{"compound": "Cu2RhCo4Ni", "space_group": "#123", "method": "HLE17", "calculated VBM–CBM gap [eV]": 0.00}
{"compound": "SrP", "space_group": "#189", "method": "r2SCAN + spin-orbit coupling", "remark": "The undoped crystal's own electrons and holes change the coefficient by 10 μV/K or more up to 10¹⁹ per cm³ at 900 K, and the second set's often at heavier doping and lower temperature too. Those values hang on the gap, and on giving electrons and holes the same relaxation time. r2SCAN usually makes a gap too narrow. HSE06 gives these bands a gap of 1.12 eV", "Seebeck coefficient S (undoped, DOS scattering, 600 K) [uV/K]": -451, "Seebeck coefficient S (undoped, DOS scattering, 900 K) [uV/K]": -302}
{"compound": "YGeAsO6", "space_group": "#149", "method": "DFT-r2SCAN", "E_form [eV/atom]": -2.31}
{"compound": "AgAlSe2 (101) (I-42d) on a TiO2 (110) (P42/mnm) substrate", "method": "r2SCAN+rVV10", "ideal work of separation (W_sep) [J/m2]": 0.88, "minimum interfacial distance [Å]": 1.84, "interface dipole Δ [eV]": 1.10}
{"compound": "Sr2P2S6·10H2O", "space_group": "P-1", "method": "r2SCAN+rVV10", "K_0 [GPa]": 28}
{"compound": "Rb4MnSbCl12", "space_group": "#123", "method": "r2SCAN+U+rVV10", "energy above the hull (EAH) [meV atom⁻¹]": 0.0, "density [g/cc]": 3.18, "E_form (SOC) [eV/atom]": -1.636}
{"compound": "Cs2WO4", "space_group": "Pnma", "system": "(101) surface, ending in O over O, from the bulk band edges", "method": "DFT-HSE06", "surface EA [eV]": 1.37}
{"compound": "2D heterostructure HfNI/HfS2", "method": "r2SCAN+rVV10", "interlayer adhesion energy [meV/Å²]": 14.82, "separation between the two sheets [Å]": 3.561, "interface dipole Δ [eV]": -0.101}
{"compound": "SrTeO3·H2O", "space_group": "#14", "method": "r2SCAN+rVV10", "one-dimensional rms displacement of Sr atoms at 0 K [Å]": 0.042, "one-dimensional rms displacement of H atoms at 0 K [Å]": 0.130, "one-dimensional rms displacement of Te atoms at 0 K [Å]": 0.037, "one-dimensional rms displacement of O atoms at 0 K [Å]": 0.069}
{"compound": "V3B4", "space_group": "Immm", "system": "at 600 K", "method": "DFT-r2SCAN", "upper cut-off frequency enclosing 50% of the integrated spectral thermal conductivity κ(ω) [1/cm]": 156, "upper cut-off frequency enclosing 90% of the integrated spectral thermal conductivity κ(ω) [1/cm]": 256}
{"compound": "MnPd2Ga", "space_group": "Fm-3m", "method": "PBEsol+DMFT", "largest screened d-shell local moment in the paramagnetic phase [μB]": 3.896, "largest instantaneous d-shell moment m_inst [μB]": 3.990}
{"compound": "BiNb3(PO4)6", "space_group": "#146", "method": "DFT-r2SCAN", "elastic constant C11 [GPa]": 104, "elastic constant C12 [GPa]": 30.5, "elastic constant C13 [GPa]": 41.5, "elastic constant C33 [GPa]": 70.5, "elastic constant C44 [GPa]": 44.9, "elastic constant C14 [GPa]": -14.9}
{"compound": "amorphous Si4O5N2", "system": "interstitial Cl", "method": "DFT-HSE06", "remark": "this method failed its lab check in oxides; a learned potential made the glass; HSE06 spreads holes too much in silica", "standard deviation over sites of the +1/0 transition level above the valence band edge [eV]": 0.36, "standard deviation over sites of the 0/-1 transition level above the valence band edge [eV]": 0.36}
{"compound": "Na2HgTe2", "space_group": "#72", "method": "r2SCAN+rVV10", "shear modulus of elasticity [GPa]": 8, "Young's modulus E [GPa]": 20}
{"compound": "MoPO4", "space_group": "#63", "system": "at 300 K", "method": "r2SCAN+U", "upper cut-off frequency enclosing 50% of the integrated spectral thermal conductivity κ(ω) [1/cm]": 73, "upper cut-off frequency enclosing 90% of the integrated spectral thermal conductivity κ(ω) [1/cm]": 174}
{"compound": "monoclinic HfO2", "space_group": "P21/c", "system": "F on O's site next to Sn on Hf's site", "method": "PBE0", "binding energy E_b for F_O^1+ + Sn_Hf^0 → (F_O-Sn_Hf)^1+ (isolated defects minus complex) [eV]": 0.09, "binding energy E_b for F_O^1+ + Sn_Hf^2- → (F_O-Sn_Hf)^1- (isolated defects minus complex) [eV]": 0.89}
{"compound": "Ta2NbGa", "space_group": "P4/mmm", "method": "DFT-r2SCAN", "interband part of Im ε(ω) at a photon energy of 3 eV": 20, "interband part of Im ε(ω) at a photon energy of 5 eV": 13}
{"compound": "ZnCdSe (Zn content 25%)/HgMgSe (Hg content 25%) interface, pseudomorphic on Zn0.25Cd0.75Se(001)", "method": "HSE06 + spin-orbit coupling", "ΔE_c (Hg0.25Mg0.75Se relative to Zn0.25Cd0.75Se) [eV]": 0.296, "ΔE_v (Zn0.25Cd0.75Se relative to Hg0.25Mg0.75Se) [eV]": 0.352, "calculated E_g(Zn0.25Cd0.75Se) [eV]": 1.535, "calculated E_g(Hg0.25Mg0.75Se) [eV]": 2.184}
{"compound": "Ca3PbPo4", "space_group": "#47", "method": "r2SCAN+rVV10", "minimum calcium–polonium bond distance d_min [Å]": 3.24, "minimum lead–polonium bond distance d_min [Å]": 3.27}
{"compound": "TiCo4Au", "space_group": "#216", "method": "DFT-r2SCAN", "density [g/cc]": 10.5}
{"compound": "LiIrSe2", "space_group": "#166", "method": "MACE-MPA-0 (machine-learned potential)", "E_form [eV/atom]": -0.55}
{"compound": "RuAl (110)–MoB2 (10−14) (rhombohedral MoB2 structure) interface", "method": "r2SCAN+rVV10", "separation work [J/m2]": 3.93, "metal–substrate work of adhesion W_a (not exceeding 2σ_metal) [J/m2]": 3.93, "contact angle [°]": 63, "separation between the metal and substrate slabs [Å]": 1.85}
{"compound": "SrBi2Cu2O4Se2", "space_group": "#139", "method": "DFT-HSE06", "calculated VBM–CBM gap [eV]": 0.00}
{"compound": "C3H3CuN2", "space_group": "P21/c", "method": "r2SCAN+rVV10", "in-plane electron effective mass [mₑ]": 0.85, "m*_DOS (electrons) [mₑ]": 1.9, "effective density of states in the conduction band at 300 K [cm^-3]": 6.8e+19, "energy offset of the second conduction band from the first [eV]": 0.70, "effective mass of holes [mₑ]": 4.3, "in-plane hole effective mass [mₑ]": 3.0}
{"compound": "Sb4SiTe7", "space_group": "#164", "system": "recoil-free γ-ray resonance absorption by antimony-121", "method": "r2SCAN+rVV10", "average isomer shift relative to InSb [mm/s]": -5.99}
{"compound": "Rb2Mg(H2P2O7)2·2H2O", "space_group": "#2", "method": "DFT-r2SCAN", "average Bader charge of Rb [e]": 0.91, "average Bader charge of Mg [e]": 1.79, "average Bader charge of H [e]": 0.65, "average Bader charge of P [e]": 3.87, "average Bader charge of O [e]": -1.52}
{"compound": "Ba2Ag2Ga3", "space_group": "#12", "method": "DFT-r2SCAN", "calculated VBM–CBM gap [eV]": 0.00}
{"compound": "TlAgO2(01-12) slab", "space_group": "#166", "method": "the study of adsorption in HSE06 (starting from r2SCAN's structures)", "remark": "at this coverage", "hybrid-DFT (HSE06) adsorption energy for *H [eV]": -1.22}
{"compound": "NbSi2/3C-SiC (100) interface", "method": "DFT-r2SCAN", "specific interface energy γ_i [J/m2]": 2.82}
{"compound": "BaPtAuSn2", "space_group": "P4/nmm", "system": "119Sn Mössbauer spectrum", "method": "DFT-r2SCAN", "⟨δ⟩ relative to CaSnO3 or SnO2 [mm/s]": 1.89}
{"compound": "Na5HCl4", "space_group": "#139", "method": "WC", "orientationally averaged effective hole mass (harmonic average) [mₑ]": 2.872, "G_Hill [GPa]": 15.02, "VRH Young's modulus [GPa]": 37.30, "second-order elastic constant C11 [GPa]": 43.18, "second-order elastic constant C12 [GPa]": 19.98}
{"compound": "WO2", "space_group": "#225", "method": "WC", "electronic DOS in a window of about ±0.2 eV centered on the Fermi energy [states/eV per atom]": 1.464, "Fermi-surface average of v_F [10⁵ m/s]": 2.038}